First-principles data

r2SCAN run on ZrFeRhAl [F-43m], at 600 K finished: cubic forces at classical thermal displacements percent of harmonic = 15, four phonon percent of heat carrying phonons scattering = 8, tunnelling percent of conductivity = 1